First-principles data

CuAl(11-2)/tetragonal ZrO2(100) Schottky contact, fit 2; r2SCAN+rVV10 with HSE06 band edges (remark: this method failed a lab check: a barrier's change between two metals on one substrate); electron barrier: 0.738 eV; hole barrier: 4.95 eV
HoMg(110)/Sb2S3(101) Schottky contact, fit 2; r2SCAN+rVV10 with HSE06 band edges (remark: this method failed a lab check: a barrier's change between two metals on one substrate; 4f levels left out); electron barrier: 1.03 eV; hole barrier: 0.759 eV
interface between NiSi and Si(110), with interfacial Se; r2SCAN with HSE06 band edges (remark: this method failed a lab check: a barrier's change on adding atoms); electron barrier: 0.345 eV; hole barrier: 0.774 eV
Pd(111)/Ba3P2O8(0001) Schottky contact; r2SCAN+rVV10 with HSE06 band edges (remark: this method failed a lab check: a barrier's change between two metals on one substrate); electron barrier: 4.62 eV; hole barrier: 2.44 eV
PdHg(101)/CaPdF6(01-12) Schottky contact; r2SCAN+rVV10 with HSE06 band edges (remark: this method failed a lab check: a barrier's change between two metals on one substrate); electron barrier: 0.88 eV; hole barrier: 3.55 eV
Be in place of Ga at the interface of NiAl(001) on GaAs(001), 1.56×10¹⁴ per cm²; r2SCAN meta-GGA (remark: a lone dopant may differ; an idealized interface; this method failed its lab check on Si and Ge); electron barrier: 0.82 eV; hole barrier: 0.14 eV
Sc2C(01-11)/hexagonal CdS(10-10) Schottky contact; r2SCAN+rVV10 with HSE06 band edges (remark: this method failed a lab check: a barrier's change between two metals on one substrate); electron barrier: -0.0521 eV; hole barrier: 2.24 eV
Ta2GaC(0001)/MgGeAs2(110) Schottky contact; r2SCAN+rVV10 with HSE06 band edges (remark: this method failed a lab check: a barrier's change between two metals on one substrate); electron barrier: 0.60 eV; hole barrier: 0.91 eV
amorphous Zn0.6Si0.4O1.4 on 4H-SiC; r2SCAN with hybrid band edges (remark: a learned potential made the glass; this method failed a lab check: barrier for electrons); electron barrier: 0.269 eV
interface between Fe3Sn and AlN(0001); r2SCAN with HSE06 band edges (remark: this method failed its lab check); electron barrier: 2.64 eV; hole barrier: 2.97 eV
tetragonal MoO2(101)/Al4C3(0001) Schottky contact; r2SCAN+rVV10 with HSE06 band edges (remark: this method failed a lab check: a barrier's change between two metals on one substrate); electron barrier: 1.32 eV; hole barrier: 0.823 eV
TaGe2 on c-BN(001); r2SCAN with HSE06 band edges (remark: this method failed its lab check); electron barrier: 3.22 eV; hole barrier: 2.57 eV
YRh5 on 6H-SiC(0001); r2SCAN with HSE06 band edges (remark: this method failed its lab check); electron barrier: 1.16 eV; hole barrier: 1.75 eV
TaSb2(001)/Ag2BaSnS4(010) Schottky contact; r2SCAN+rVV10 with HSE06 band edges (remark: this method failed a lab check: a barrier's change between two metals on one substrate); electron barrier: 0.909 eV; hole barrier: 0.412 eV
Ta3N5(011) (pseudobrookite type)–Pt(111) interface; r2SCAN+rVV10 with HSE06 band edges; electron barrier: 0.62 eV
Ti5Al2C3(0001)/Sr3BiN(110) Schottky contact; r2SCAN+rVV10 with HSE06 band edges (remark: this method failed a lab check: a barrier's change between two metals on one substrate); electron barrier: 0.57 eV
interface between ErAu and 4H-SiC(000-1); r2SCAN with HSE06 band edges (remark: this method failed its lab check; 4f levels left out); electron barrier: 1.58 eV; hole barrier: 1.55 eV
interface between Y3Au2 and ZnTe(110); r2SCAN with HSE06 band edges (remark: this method failed its lab check); electron barrier: 0.72 eV; hole barrier: 1.24 eV
TaNi3(010)/ZrCoBi(110) Schottky contact; r2SCAN+rVV10 with HSE06 band edges (remark: this method failed a lab check: a barrier's change between two metals on one substrate); electron barrier: 0.669 eV; hole barrier: 0.626 eV
Y4C5(010)/SrS(100) Schottky contact; r2SCAN+rVV10 with HSE06 band edges (remark: this method failed a lab check: a barrier's change between two metals on one substrate); electron barrier: 0.762 eV; hole barrier: 2.65 eV
NbO(100)/SiC(110) [F-43m] Schottky contact; r2SCAN+rVV10 with HSE06 band edges (remark: this method failed a lab check: a barrier's change between two metals on one substrate); electron barrier: 0.31 eV; hole barrier: 1.91 eV
WP2(010)/ZrS3(001) Schottky contact; r2SCAN+rVV10 with HSE06 band edges (remark: this method failed a lab check: a barrier's change between two metals on one substrate); electron barrier: 0.37 eV; hole barrier: 1.60 eV
Fe(110)/RhF3(10-14) Schottky contact; r2SCAN+rVV10 with HSE06 band edges (remark: this method failed a lab check: a barrier's change between two metals on one substrate); electron barrier: 1.81 eV; hole barrier: 1.39 eV
P4/mmm TiAlN2(001) [rock salt (100)] on F-43m InAs(110); r2SCAN+rVV10 with HSE06 band edges (remark: this method failed a lab check: a barrier's change between two metals on one substrate); electron barrier: -0.41 eV; hole barrier: 0.70 eV